Simulation summary

Task: estimate the PBEsol result for Ga4B3As7 (R3m).
Answer: formation energy 0.02 eV/atom

Q: What does r²SCAN+rVV10 give for CuPO4 (Cc, #9)?
A: The hole mass (at 11° from a) is 1.4 m_e, the hole mass (at 11° from the normal to the ab plane) is 8.9 m_e and the hole mass (along b) is 9.4 m_e.

Task: estimate the r²SCAN result for Fe2Ir (Cmcm).
Answer: computed band gap 0.00 eV

Q: What does r²SCAN+rVV10 give for a film of rhombohedral Y2C(0001) on fcc Ac(111)?
A: The work of separation is 1.68 J/m², the shortest distance across is 3.70 Å and the contact potential is 1.02 eV.

Q: What does r²SCAN give for CaPt4Si2 (P42/mnm, #136)?
A: The formation energy is -0.92 eV/atom.

Q: What does r²SCAN+rVV10 give for Li2PbOsCl8 (P-1, #2)?
A: The electron density of states mass is 11 m_e, the effective density of conduction states at 300 K is 8.8e+20 per cm³, the distance to the next conduction band of its spin is 0.11 eV, the hole mass is 2.8 m_e, the hole density of states mass is 6.4 m_e and the effective density of valence states at 300 K is 4e+20 per cm³.

Q: What does PET-MAD-S 1.6 (machine-learned potential) give for ordered HgS0.2Se0.6Te0.2 (R3m, #160)?
A: The lowest optical phonon at the zone centre (negative if imaginary) is 15.73 cm⁻¹.

Q: What does r²SCAN give for Ca12MgCu6 (Im-3)?
A: The field gradient's asymmetry (Cu) is 0.22, the quadrupole coupling size (Cu) is 17.6 MHz and the highest NQR line (Cu) is 8.89 MHz.

Q: What does r²SCAN give for W2Co3PtNi2 (Pmm2) (on the lattice of Fe2Co3PtNi2)?
A: The bulk modulus is 343 GPa.

Task: estimate the r²SCAN result for Cu2MnGaSe4 (I-42m, #121) (remark: without LO-TO splitting).
Answer: highest zone-center phonon 239 cm-1

Task: estimate the r²SCAN result for Ta2NbGe (Cmcm).
Answer: states at Fermi level with spin-orbit coupling 0.46 per eV per atom

Task: estimate the HSE06 result for the Si self-interstitial (Si_i) in breyite (calcium metasilicate).
Answer: zero phonon line (hole capture at charge -1) 4.84 eV, relaxation energy (hole capture at charge -1) 2.18 eV, emission peak if radiative (hole capture at charge -1) 2.66 eV and emission width at 300 K (hole capture at charge -1) 0.88 eV